Calculated properties

We ran r2SCAN with spin–orbit coupling on Ni$_5$Pt$_2$Cu (#139) and found that its m$_{orb}$(Cu) for M ∥ c is 0.005 Bohr magnetons and its Cu orbital magnetic moment (spin quantization axis along [110]) is 0.005 Bohr magnetons.
We ran r2SCAN with spin–orbit coupling on Ti5FeIr6 (Immm) and found that its μ$_{orb}$ of Fe (spins ∥ a) is 0.070 Bohr magnetons.